DFT results

Compound	Space group	Case	Functional	Remark	Result
PaUO4	I41/amd, tetragonal	-	r2SCAN+U	-	V_zz(O) 0.68 ×10²¹ V/m²; EFG asymmetry parameter η at the O site 0.92; absolute value of eQV_zz/h at the oxygen nucleus 0.419 MHz; highest-frequency O NQR line 0.112 MHz
La4Bi2AsN2	C2/m, monoclinic	-	r2SCAN+rVV10	-	G 20.0 GPa; tensile modulus 51.1 GPa; ν 0.28; crystallographic density D_x 6.48 g cm⁻³; incompressibility K 36.0 GPa; A_U 1.7
CuAsSe4	C2/m	-	AM05	doubtful: it includes the strain energy of another functional's geometry	heat of formation 0.0 eV per atom
ordered Hf0.5Ti0.5O2	I41/a, tetragonal	free holes	HSE06 + SOC	-	S at carrier concentration 1e+18 cm⁻³ and T = 300 K 650 μV/K; S at carrier concentration 1e+19 cm⁻³ and T = 300 K 452 μV/K; S at carrier concentration 1e+20 cm⁻³ and T = 300 K 261 μV/K; S at carrier concentration 1e+21 cm⁻³ and T = 300 K 119 μV/K